DFT results

| compound | space group | case | theory | remark | net moment [μB/atom] |
|---|---|---|---|---|---|
| monoclinic Na2Mn(CO3)(SO4) | P2_1/m | - | r2SCAN+U | - | 0.00 |
| tetragonal CrPt4PdP | P4/mmm | - | r2SCAN+rVV10 | - | 0.49 |
| MnIrP | Pnma | - | r2SCAN | - | 1.18 |
| hexagonal Cu6CoNi | P-6m2 | - | r2SCAN | - | 0.24 |
| hexagonal Tl3SbO4 | P6_3 | - | r2SCAN+rVV10 | - | 0.00 |
| hexagonal NbCo2 | P6_3/mmc | biaxially strained by +0.8% in the (0001) plane | HISS | - | 1.54 |
| Ba4CrSn3O12 | Im-3m | - | r2SCAN+U | - | 0.10 |
| trigonal Ca2NiMnO6 | P312 | - | r2SCAN+U | - | 0.30 |
| MnSeTe | - | freestanding sheet, two monolayers in the same orientation, selenium above selenium | mTASK | - | 1.03 |
| Ba2NiGa | R3m | - | r2SCAN+rVV10 | - | 0.00 |
| tetragonal MgRhBi | I4/mmm | - | r2SCAN+rVV10 | - | 0.00 |
| hexagonal ZrRh3Ge2 | P6_3/mmc | - | r2SCAN | - | 0.00 |
| trigonal Co2AgAl | P3m1 | uniaxial strain ∥ [1-100]: +2%, transverse dimensions constant | PBEsol | - | 0.79 |
| Co6Sn4B | P63/mmc | - | r2SCAN | - | 0.00 |
| PbSn2Te3 | Cmc21 | - | r2SCAN+rVV10 | - | 0.00 |
| Ca2Pd2Ga | C2/c | - | r2SCAN | - | 0.00 |
| cubic Li3O | Pm-3m | - | r2SCAN | - | 0.21 |
| monoclinic KLiMnO2 | C2/m | - | r2SCAN+U | - | 0.00 |
| WCo2Ni | - | (100)-cut slab, t_film ≈ 9 Å, surface ∥ parent {110}_tet, Fe replacing the outermost Co | GAM | - | 0.68 |
| Mg3MnO4 | I4/mmm | (100) surface, 6.4 Å film | r2SCAN | not the ground state | 0.62 |
| tetragonal Ni2FeGe | P4/mmm | - | r2SCAN | - | 0.00 |
| trigonal Ge3W4Te8I6 | P312 | - | r2SCAN+rVV10 | - | 0.00 |
| GdTeAt | Pmmn | - | r2SCAN+rVV10 | - | 0.00 |
| orthorhombic MgSn2O3 | Pnma | - | r2SCAN | - | 0.00 |
| monoclinic Ca2Co2Ga3 | C2/m | - | r2SCAN | - | 0.00 |
| tetragonal Ti3Cu4 | I4/mmm | - | GAM | - | 0.06 |
| sinoite (Si2ON2) | - | - | r2SCAN | - | 0.00 |
| trigonal Co3Pt2O7 | P3 | - | r2SCAN | the magnetic order is undecided | 0.09 |
| monoclinic CoMnP4O12 | C2/c | - | r2SCAN+U | - | 0.00 |
| cubic NaSrMnH6 | F-43m | - | r2SCAN | - | 0.00 |
| CaFe5O7 | P21/m | - | r2SCAN+U | - | 0.00 |
| monoclinic NH4FePO4·H2O | Pc | - | r2SCAN+U+rVV10 | - | 0.00 |